Simulation summary

According to r2SCAN meta-GGA, Sr2InSbO6 (space group P21/c) has a Sb 5p electron count per atom (filled states) of 1.1, an antimony 5p band centre (filled states only, valence band top at zero) of -4.12 eV, an O 2p electron count per atom (filled states) of 5.1 and an oxygen 2p band centre (filled states only, valence band top at zero) of -1.63 eV.

At the r2SCAN meta-GGA level, AlGaAu3 (space group Pmmn, #59) shows an intensity reflection coefficient at 450 nm of 66 %, an intensity reflection coefficient at 550 nm of 71 %, an intensity reflection coefficient at 633 nm of 71 % and an intensity reflection coefficient at 650 nm of 71 %.

According to Meep, on r²SCAN+U, Nb2MoO3 (space group P4/mmm) has a wire-grid PER at 365 nm of 21.2 dB and a transmission of the wire grid at 365 nm of 65 %.

According to r²SCAN+rVV10, Ag2HgGeSe2S2 (space group C2) has a magnetization M of 0.00 μB per atom.

At the r2SCAN meta-GGA level, cubic spinel In5CuS8 shows a heat of formation of -0.74 eV atom⁻¹.

According to an optimally tuned hybrid with spin-orbit coupling, ZnLa2O4 (space group Cmce, #64) has a calculated Eg of 3.74 eV.

According to r2SCAN meta-GGA, FeTbB (space group Pnma, #62) (remark: 4f moments left out) has a magnetization M of 0.00 μB per atom.

According to r²SCAN+rVV10, KNO3 (11-20) (R3m)/MoTe2 (0001) (P63/mmc) has a work of separation (WoS) of 0.214 J m-2, a shortest nearest-neighbor distance across the interface of 3.29 angstrom and a dipole potential step across the interface of -0.182 eV.

According to DFT (PBEsol), B19 MoIr (space group Pmma) (-3% uniaxial strain along [001], other dimensions held) (remark: without LO-TO splitting) has a highest-frequency Γ mode without LO–TO splitting of 255 1/cm.

At the r2SCAN meta-GGA level, SrYAgSeS2 (space group Cmcm) shows a band gap pressure coefficient of 0.0 meV/GPa, a calculated ∂Eg/∂(ln V) of 0.00 eV, a calculated logarithmic volume derivative of the minimum direct bandgap of -0.69 eV and a bulk modulus of elasticity of 47.5 GPa.

According to r2SCAN meta-GGA, Na4SeO5 (space group P-1, #2) has a volume of 12.1 Å3/atom.

At the r2SCAN meta-GGA level, BeCd2O3 (space group Cmc21, #36) shows an index of refraction for a-polarized light of 2.117, a refractive index nb (E ∥ b) of 2.121 and a refractive index nc (E ∥ c) of 2.144.

At the r2SCAN meta-GGA level, Zr2TiCo3 (space group Imma) shows a Vzz at the Ti nucleus of -0.30 ×10²¹ V/m², a η of the EFG at Ti of 0.90, a Ti quadrupolar coupling constant CQ (absolute value) of 1.81 MHz and a highest-frequency Ti NQR line of 0.354 MHz.

At the r2SCAN meta-GGA level, GaPd2Ca2 (space group C2/c, #15) shows an average volume of calcium atoms by Bader partitioning of 14.5 Å³, an average volume of palladium atoms by Bader partitioning of 27.1 Å³ and an average volume of gallium atoms by Bader partitioning of 23.4 Å³.

At the r2SCAN meta-GGA level, GaNi2Y5 (space group I4/mcm, #140) shows a bulk modulus B of 62 GPa.

According to r2SCAN meta-GGA, Al12Mo (space group Im-3, #204) has a bulk modulus B of 96 GPa.

At the r2SCAN meta-GGA level, AlZnCu (space group P21/m, #11) shows an interband contribution to ε2 at 3 eV of 18 and an interband contribution to ε2 at 5 eV of 5.2.

According to HSE06 hybrid DFT, ScTiSnN (space group P-3m1) has a heat of formation of -1.24 eV atom⁻¹.

According to r²SCAN + spin-orbit coupling, mobile holes (h⁺) in palmierite-type V2Sr3O8 has a max. power factor/τ (T = 300 K) of 30 ×10¹⁰ W/(m K² s), a max. power factor/τ (T = 600 K) of 40 ×10¹⁰ W/(m K² s) and a max. power factor/τ (T = 900 K) of 39 ×10¹⁰ W/(m K² s).

According to HSE06 hybrid DFT, a missing Nd atom in TaNdSr2O6 (space group P21/c, #14) (remark: 4f levels left out) has a charge-state transition level (3+/2+) under the CBM of 4.12 eV.

According to r2SCAN meta-GGA, V6ZrHfGe4 (space group Amm2, #38) has a heat of formation of -0.50 eV atom⁻¹.

According to r2SCAN meta-GGA, amorphous Ta69Ti19Sr12 oxide (remark: a learned potential made the glass) has a static k value of 18.568.

At the HISS level, Ga3InS2Se4 (space group Cm, #8) shows a calculated Eg of 2.85 eV.

According to r²SCAN+rVV10, Sr3P2 (space group I-42d, #122) (evaluated at temperature T = 600 K) has a phonon thermal conductivity in the a direction inside one 100 nm grain of 0.71 W/m·K, a phonon thermal conductivity in the b direction inside one 100 nm grain of 0.71 W/m·K and an intragrain lattice thermal conductivity along c for a grain size of 100 nm of 0.73 W/m·K.